Computed values

With DFT-r2SCAN, we obtain for strontium indium iodide (SrIn2I4) (C2/m, No. 12) a conventional cell volume (14 atoms) of 621.3 Å³.
With DFT-PBEsol, we obtain for zirconium indium aluminum carbide (Zr2InAlC) (P4/mmm, No. 123) a cell volume V (Z = 1) of 85.05 Å³.
With DFT-r2SCAN, we obtain for ruthenium tin silicide (Ru4SnSi3) (R3, No. 146) a unit cell volume (hexagonal axes) of 340.4 Å³ and a number of formula units Z of 3.
Calculations on Al6Co8LiSi2Sr2 (P4/mmm, No. 123) with DFT-r2SCAN yield a unit cell volume of 292.2 Å³ and a number of atoms in the cell of 19.
With r2SCAN+rVV10, we obtain for intermetallic LiMgPtGa (P-3m1, No. 164) a unit cell volume of 130.9 Å³, a number of formula units Z of 2 and a volume per atom of 16.36 Å³.
With MACE-MPA-0 (machine-learned potential), we obtain for GeMg2P4Sn (I-4, No. 82) a unit-cell volume of 380.2 Å³, a number of atoms in the cell of 16 and a volume per atom of 23.76 Å³.
With DFT-r2SCAN, we obtain for Ba2LaAuO6 (C2/m) a volume of the unit cell of 317.6 Å³, a number of formula units Z of 2 and a volume per atom of 15.88 Å³.
With DFT-PBE, we obtain for BaCaMn2O6 (P-6m2) a volume of the unit cell of 130.5 Å³ and a number of formula units Z of 1.
With DFT-PBE, we obtain for intermetallic Zr3Tc2Zn (P-3m1, No. 164) a unit cell volume (6 atoms) of 108.2 Å³.
Calculations on BrH2O2Y (P2_1/m, No. 11) with optB86b-vdW yield a volume of the unit cell (Z = 2) of 151.3 Å³.
Calculations on ordered Zr0.5Ti0.5O2 (Pmmm, No. 47) with SevenNet-0+D3(BJ) (machine-learned potential) yield a unit cell volume (12 atoms) of 142.4 Å³.
With TM, we obtain for zirconium niobium arsenide (ZrNbAs) (I4/mmm, No. 139) a conventional cell volume (Z = 4) of 217.7 Å³ and a volume per atom of 18.14 Å³.
Calculations on intermetallic AlTiPt6 (P4/mmm, No. 123) with DFT-r2SCAN yield a volume of the unit cell (Z = 1) of 119.3 Å³ and a volume per atom of 14.91 Å³.
With rev-vdW-DF2, we obtain for MoSSe (Pm, No. 6) a unit cell volume of 231.8 Å³, a number of formula units Z of 4 and a volume per atom of 19.31 Å³.
With DFT-PBEsol, we obtain for Al2GaIn3N4P2 (C2, No. 5) (remark: doubtful: it relaxed to a cell whose proportions differ from the given one's by over 8%) a volume of the conventional unit cell (24 atoms) of 382.0 Å³.
Calculations on LuYAl2O6 (P4/mmm) with AM05 yield a cell volume of 98.66 Å³ and a number of atoms in the cell of 10.
With TM, we obtain for chalcopyrite ZnGeP2 (I-42d) a cell volume V (16 atoms) of 314.1 Å³ and a volume per atom of 19.63 Å³.
With MACE-MPA-0 (machine-learned potential), we obtain for intermetallic TiIrPt (P6_3/mmc, No. 194) a unit-cell volume of 90.37 Å³, a number of atoms in the cell of 6 and a volume per atom of 15.06 Å³.
Calculations on magnesium palladium arsenide (MgPd6As2) (C2/m, No. 12) with DFT-r2SCAN yield a cell volume V of 278.3 Å³ and a number of formula units Z of 2.
With r2SCAN+rVV10, we obtain for PtZrSe3Te (Pm) a unit cell volume of 146.5 Å³ and a number of atoms in the cell of 6.
With DFT-r2SCAN, we obtain for lead copper fluoride (PbCuF4) (C2/m, No. 12) a cell volume (12 atoms) of 182.3 Å³ and a volume per atom of 15.20 Å³.
Calculations on AlGaK4Li2P4 (I222, No. 23) with MACE-MPA-0+D3(BJ) (machine-learned potential) yield a volume of the conventional unit cell of 530.9 Å³, a number of atoms in the cell of 24 and a volume per atom of 22.12 Å³.
With DFT-r2SCAN, we obtain for potassium aluminum vanadium oxide (KAl2VO6) (C2/c, No. 15) a volume of the unit cell of 543.2 Å³ and a number of atoms in the cell of 40.
Calculations on CuGe4Hf3ScSe12 (P2_1, No. 4) with r2SCAN+D4 yield a unit cell volume of 1059 Å³, a number of formula units Z of 2 and a volume per atom of 25.21 Å³.